crystal; space group; case; method; remark; result; measured
orthorhombic Zr4Ru3Ir; Pmmm, No. 47; -; r2SCAN; -; "average Bader charge of Zr 1.59 e; average Bader charge of Ru -1.49 e; average Bader charge of Ir -1.91 e"; -
tetragonal HfCu6Sb; P4/mmm, No. 123; -; PBEsol; -; V/N 14.0 Å3/atom; -
tetragonal Hf4CP; I41md, No. 109; -; r2SCAN; -; formation energy -0.77 eV per atom; -
rhombohedral Cu2Cr3SbS8; R-3m, No. 166; -; r2SCAN; -; magnetic moment per atom 0.00 Bohr magnetons per atom; -
orthorhombic Ti5Pt3; Cmmm, No. 65; -; HSE06; -; compression modulus 188 GPa; -
monoclinic lithium orthoborate; P21/c, No. 14; conduction electrons; r2SCAN+SOC; -; "Seebeck coefficient (1e+18 cm⁻³ doping, 300 K) -452 μV K⁻¹; Seebeck coefficient (1e+19 cm⁻³ doping, 300 K) -258 μV K⁻¹; Seebeck coefficient (1e+20 cm⁻³ doping, 300 K) -95 μV K⁻¹"; -
tetragonal Sc2Rh4Pd2B; I4/mmm, No. 139; -; r2SCAN; -; "number of electrons in occupied 3d states per Sc atom 1.7; occupied Sc 3d band centre relative to E_F -2.32 eV; number of electrons in occupied 4d states per Rh atom 8.3; occupied Rh 4d band centre relative to E_F -2.40 eV; number of electrons in occupied 4d states per Pd atom 9.2; occupied Pd 4d band centre relative to E_F -3.46 eV"; -
cubic Ba2SrFeO6; Fm-3m, No. 225; -; r2SCAN+U; -; "net magnetization 0.31 T; spin polarisation at the Fermi level -100 %"; -
rhombohedral BaMg2Pd2Ga2; R-3m, No. 166; -; r2SCAN; -; "magnitude of the Mg quadrupole coupling constant 6.07 MHz; highest nuclear quadrupole resonance frequency of magnesium 1.82 MHz; principal component of the electric field gradient at the gallium site 4.33 ×10²¹ V/m²; asymmetry parameter of the electric field gradient at Ga 0.00; magnitude of the Ga quadrupole coupling constant 17.9 MHz; highest nuclear quadrupole resonance frequency of gallium 8.95 MHz"; -
amorphous Hf18.18Si18.18O45.45N18.18; -; N antisite on the O site, site-averaged, E_F at the VBM, chemical potentials referenced to molecular N2 and O2; r2SCAN; "the same calculation in HSE06 failed its lab check in oxides; a learned potential made the glass"; "ΔH_f of the defect, charge state +1 4.12 eV; ΔH_f of the defect, charge state 0 4.67 eV; ΔH_f of the defect, charge state -1 5.24 eV"; -
CsNaFe2I8; P-3; -; r2SCAN+U+rVV10; -; maximum local spin magnetic moment μ_spin within a sphere 3.83 Bohr magnetons; -
triclinic Cu2TaO4; P-1, No. 2; -; the learned potential PET-MAD, at its own relaxed structure and not DFT's; -; "volume after relaxation with a machine learning potential 12.83 Å3/atom; ML-potential energy of formation for structures optimised with the same potential -1.685 eV per atom; ΔE_MLIP vs. competing phases (all phases MLIP-relaxed) 173 meV atom⁻¹"; -
orthorhombic Ba6Au5; Immm, No. 71; -; r2SCAN; -; "CIELAB lightness L* 69; CIE 1976 a* coordinate -2; CIELAB b* 14; C* (CIELAB color) 14"; -
orthorhombic YAgZrS4; Imma, No. 74; -; HSE06; -; theoretical electronic band gap 1.45 eV; -
AlGa3N4 (010) (Cm) [wurtzite (11-20)] covered by Pt (100) (Fm-3m); -; -; r2SCAN+rVV10; this method failed a lab check: work of separation; work of separation W_sep 2.68 J/m2; -
orthorhombic AuTaTe5; Cmcm, No. 63; (010) facet, outermost layer Te, subsurface 4 Te; r2SCAN+rVV10; -; surface energy per unit area 0.16 J/m2; -
hexagonal Ni2TaAl; P63/mmc, No. 194; -; r2SCAN; -; "N_3d(E_F) of Ni in states/(eV·Ni atom) 0.47; N_5d(E_F) of Ta in states/(eV·Ta atom) 0.65; N_3p(E_F) of Al in states/(eV·Al atom) 0.25"; -
monoclinic iron platinum; C2/m, No. 12; -; r2SCAN; -; magnetic moment per atom 1.75 Bohr magnetons per atom; FePt (L1_0, P4/mmm): saturation moment per atom = 1.7 μB (approximate value, magnetometry)
amorphous Hf16.67Si16.67O66.67; -; In substitutional on Si; HSE06; "this method missed its lab check; a learned potential made the glass"; "1σ site-to-site variation in the vertical trap level above E_V, charge state change 0 to -1 0.23 eV; 1σ site-to-site variation in the vertical trap level above E_V, charge state change -2 to -1 0.76 eV; 1σ site-to-site variation in the vertical trap level above E_V, charge state change -3 to -2 0.53 eV"; -
gallium nitride; -; defect pair of a Be substitutional on Ga and a Be substitutional on Ga; r2SCAN; -; relative energy of the most stable configuration found at 4.5 Å separation (q = -2, closest pair set to zero) -0.23 eV; -
triclinic BaWN3; P1, No. 1; -; r2SCAN; -; electron effective mass 1.40 m0; -
hexagonal ZrTiB4; P6/mmm, No. 191; -; r2SCAN; -; "Im ε_inter at ħω = 0.5 eV 36; Im ε_inter at ħω = 0.75 eV 36; Im ε_inter at ħω = 1 eV 35; Im ε_inter at ħω = 1.25 eV 34; Im ε_inter at ħω = 1.5 eV 29; Im ε_inter at ħω = 2 eV 23"; -
tetragonal PdPtNiGa; P4/nmm, No. 129; -; PBEsol; without LO-TO splitting; highest-frequency Γ mode without LO–TO splitting 231 cm^-1; -
monoclinic BaFe2F8; C2, No. 5; -; r2SCAN+U; -; "maximum local spin magnetic moment μ_spin within a sphere 4.03 Bohr magnetons; avg. spin splitting (VBM − 1 eV to VBM) 0.036 eV; avg. spin splitting (CBM to CBM + 1 eV) 0.019 eV; min E(other magnetic orders) − min E(altermagnetic orders) 0.4 meV per magnetic atom"; -